We ran DFT-r2SCAN on the (100) face of Pd₃Se₂ [Cmcm] (d_slab = 7.1 Å) and found that its mean nearest-neighbor separation is 2.470 angstrom, its distance between the top and bottom atomic planes of the slab is 5.796 angstrom and its shortest interatomic distance is 2.449 angstrom.
When HfScZnGa [I-4m2] (on the lattice of HfTiZnGa) is calculated with DFT-r2SCAN, the mean nearest-neighbor separation is 2.834 angstrom and the mean bond length between the Sc site and its 12 nearest neighbours is 2.866 angstrom.
When Fe₈Rh₃Pt₂Ni₃ [Amm2] (cell parameters taken from Fe₈Co₃Pt₂Ni₃) is calculated with DFT-PBEsol, the mean nearest-neighbor separation is 2.477 angstrom and the mean bond length between the Rh site and its 12 nearest neighbours is 2.548 angstrom.
We ran DFT-r2SCAN on CaNiAl₄Ge₂ [R3̄m] (cell parameters taken from CaAuAl₄Ge₂) and found that its mean nearest-neighbor separation is 2.580 angstrom and its mean bond length between the Ni site and its 8 nearest neighbours is 2.498 angstrom.
We ran DFT-r2SCAN on AuCu [Pm3̄m] (+2.4% (001) biaxial strain, out-of-plane dimension fixed) and found that its mean nearest-neighbor separation is 2.705 angstrom, its shortest Au–neighbor distance in the first coordination shell is 2.705 angstrom and its longest Au–neighbour distance in the first coordination sphere is 2.705 angstrom.
We ran DFT-PBEsol on ordered Ga₀.₅Al₀.₅P₀.₅As₀.₅ [Pmm2] (-3% (001) biaxial strain, out-of-plane dimension fixed) and found that its mean nearest-neighbor separation is 2.345 angstrom, its shortest As–neighbor distance in the first coordination shell is 2.388 angstrom and its longest As–neighbour distance in the first coordination sphere is 2.393 angstrom.
When the (001) face of Ba₄In₂O [I4₁/amd] (d_slab = 7.6 Å) is calculated with DFT-r2SCAN, the mean nearest-neighbor separation is 2.970 angstrom, the distance between the top and bottom atomic planes of the slab is 5.425 angstrom and the shortest interatomic distance is 2.712 angstrom.
When Ti₅Rh₄Pt [P4/mmm] (cell parameters taken from Ti₅Co₄Pt) is calculated with DFT-r2SCAN, the mean nearest-neighbor separation is 2.607 angstrom and the first-shell ⟨d⟩ at the Rh site is 2.696 angstrom.
When ordered Hf₀.₇₅Zr₀.₂₅SSe [P3̄m1] (cell parameters taken from Hf₃TiS₄Se₄) is calculated with r2SCAN+D3(BJ), the mean nearest-neighbor separation is 2.592 angstrom and the mean bond length between the Zr site and its 6 nearest neighbours is 2.657 angstrom.
When the (100) face of SrRh₂Sn₂ [P4/nmm] (d_slab = 4.5 Å) is calculated with DFT-r2SCAN, the mean nearest-neighbor separation is 2.700 angstrom, the distance between the top and bottom atomic planes of the slab is 3.279 angstrom and the shortest interatomic distance is 2.607 angstrom.
We ran DFT-r2SCAN on Ti6ZnSn [P4/mmm] (-3% uniaxial strain along [001], other dimensions held) and found that its mean nearest-neighbor separation is 2.822 angstrom, its shortest Zn–neighbor distance in the first coordination shell is 2.789 angstrom and its longest Zn–neighbour distance in the first coordination sphere is 2.872 angstrom.
When the (100) face of Ru₂CuAl₆ [C2/m] (d_slab = 16.7 Å) is calculated with DFT-r2SCAN, the mean nearest-neighbor separation is 2.565 angstrom, the distance between the top and bottom atomic planes of the slab is 15.43 angstrom and the shortest interatomic distance is 2.480 angstrom.
We ran r2SCAN+rVV10 on Al₂B₃N₃As₂ [R3m] (cell parameters taken from Al₂B₃N₃P₂) and found that its mean nearest-neighbor separation is 1.758 angstrom and its first-shell ⟨d⟩ at the As site is 2.008 angstrom.
When SrO [P63/mmc] (+2% biaxial strain in the (11-20) plane, other dimensions held) is calculated with DFT-HSE06, the mean nearest-neighbor separation is 2.597 angstrom, the shortest Sr–neighbor distance in the first coordination shell is 2.597 angstrom and the longest Sr–neighbour distance in the first coordination sphere is 2.627 angstrom.
When CdHg3S4 [R3m] (+2.4% uniaxial strain along [1-100], other dimensions held) is calculated with DFT-r2SCAN, the mean nearest-neighbor separation is 2.582 angstrom, the shortest Hg–neighbor distance in the first coordination shell is 2.586 angstrom and the longest Hg–neighbour distance in the first coordination sphere is 2.595 angstrom.
We ran DFT-r2SCAN on the (100) face of HfCoGe [Pnma] (d_slab = 6.4 Å) and found that its mean nearest-neighbor separation is 2.389 angstrom, its distance between the top and bottom atomic planes of the slab is 6.188 angstrom and its shortest interatomic distance is 2.281 angstrom.
We ran r2SCAN+rVV10 on ordered W₀.₇₅Mo₀.₂₅Se₀.₅Te₁.₅ [P3m1] (uniaxially strained by +2.4% along [11̄00], zero transverse strain) and found that its mean nearest-neighbor separation is 2.679 angstrom, its shortest W–neighbor distance in the first coordination shell is 2.576 angstrom and its longest W–neighbour distance in the first coordination sphere is 2.729 angstrom.
We ran DFT-r2SCAN on a 2D sheet of Sn₂HfS₆ (cell parameters taken from Sn₂PtS₆) and found that its mean nearest-neighbor separation is 2.551 angstrom, its thickness between the outermost atoms is 2.974 angstrom and its mean bond length between the Hf site and its 6 nearest neighbours is 2.551 angstrom.
We ran DFT-r2SCAN on ordered Sc₂P₀.₅As₀.₅Bi [P2/m] ([010], [001] shear strain component = +3.6%) and found that its mean nearest-neighbor separation is 2.760 angstrom, its shortest P–neighbor distance in the first coordination shell is 2.689 angstrom and its longest P–neighbour distance in the first coordination sphere is 2.725 angstrom.
When the (101) face of Ca₄InSb [P4/mmm] (d_slab = 12.9 Å) is calculated with DFT-r2SCAN, the mean nearest-neighbor separation is 3.213 angstrom, the distance between the top and bottom atomic planes of the slab is 10.80 angstrom and the shortest interatomic distance is 3.136 angstrom.